First-principles data

A (101) slab of tetragonal Co2HfSi2 (I4/mmm) (Si termination above Co) was studied in r2SCAN, where its isotropic part of the surface stress tensor (positive for tension) equals 3.0 N/m.